According to r²SCAN, Ti3ZnO (space group Cmcm) has an electron-phonon coupling parameter λep of 0.41, a relative contribution of the three lowest phonon branches to λ of 21 %, a superconducting transition temperature of 0.56 K, an anisotropic Tc of 0.59 K, a McMillan Tc of 0.65 K and a superconducting transition temperature from the Allen–Dynes formula of 0.66 K.
According to r²SCAN, Ce2PdPtP2 (space group P-6m2) has a net magnetization of 0.19 T and a Fermi-level spin polarization of 63 %.
According to r2SCAN+U, Mg14NiCrO16 (space group Pmmm) has a maximum spin moment within an atomic sphere of 3.09 μB.
According to HSE, substitutional Nd on the Ca site in Ca2MgAs2 (space group Cmc21) (Wyckoff position 4a (0, 0.2, 0.34)) (remark: 4f levels left out) has a trap level Et − Ev (+/0) of 1.87 eV and a trap depth Ec − Et (+/0) of 0.02 eV.
According to DD-r2SCANH with spin-orbit coupling, SrMgF4 (space group P21) (r2SCAN-optimized structure) has a calculated band gap Eg of 12.75 eV.
At the r2SCAN with HSE06 band edges level, the crystalline Pd3Pt–a-HfO2 interface, with 7 O/nm² at the interface (remark: a learned potential made the glass; doubtful) shows a p-type SBH of 1.417 eV.
According to Meep, on r2SCAN, Sc3ZrO (space group P4/mmm) has an ER of the wire-grid polarizer (WGP) at 193 nm of 10.5 dB and a transmission of the wire grid at 193 nm of 23 %.
At the r²SCAN level, Sr2Cu2ZrSe5 (space group C2/m) shows an effective mass of electrons of 0.47 m0.